| compound | space group | case | method | remark | trap level E$_t$ − E$_v$ (0/+) [eV] | trap depth E$_c$ − E$_t$ (0/+) [eV] |
|---|---|---|---|---|---|---|
| WAcTmO$_6$ | P312 | Zr-on-Ac substitution | DFT-HSE06 | further charges may be stable; 4f levels left out | 3.98 | 0.70 |